compound  space group  theory  result
orthorhombic LaTiO3  Pnma  r2SCAN+U  hydrostatic pressure coefficient of the energy gap -23.9 meV/GPa; calculated volume deformation potential of the band gap a_V 3.94 eV; calculated dE_g^dir/d ln V 3.17 eV; logarithmic derivative of the magnetic moment with respect to volume 0.43; bulk modulus B 165 GPa
KCrF6  R-3  r2SCAN+U  hydrostatic pressure coefficient of the energy gap -30.7 meV/GPa; calculated volume deformation potential of the band gap a_V 0.62 eV; calculated dE_g^dir/d ln V 0.62 eV; logarithmic derivative of the magnetic moment with respect to volume 0.01; bulk modulus B 20.3 GPa
monoclinic KMgPO4  P2_1/c  DFT (r2SCAN)  hydrostatic pressure coefficient of the energy gap 87.7 meV/GPa; calculated volume deformation potential of the band gap a_V -4.37 eV; calculated dE_g^dir/d ln V -4.72 eV; bulk modulus B 49.8 GPa
Sr2CaAsN  Imma  r2SCAN+rVV10  hydrostatic pressure coefficient of the energy gap -3.3 meV/GPa; calculated volume deformation potential of the band gap a_V 0.19 eV; calculated dE_g^dir/d ln V 0.19 eV; bulk modulus B 57.5 GPa
tetragonal EuBi2O4Br  P4/mmm  DFT (r2SCAN)  hydrostatic pressure coefficient of the energy gap 12.7 meV/GPa; calculated volume deformation potential of the band gap a_V -0.81 eV; calculated dE_g^dir/d ln V -0.83 eV; logarithmic derivative of the magnetic moment with respect to volume 0.05; bulk modulus B 64.0 GPa
HfFeRuGe  F-43m  DFT (r2SCAN)  hydrostatic pressure coefficient of the energy gap 3.2 meV/GPa; calculated volume deformation potential of the band gap a_V -0.70 eV; calculated dE_g^dir/d ln V -0.79 eV; bulk modulus B 220 GPa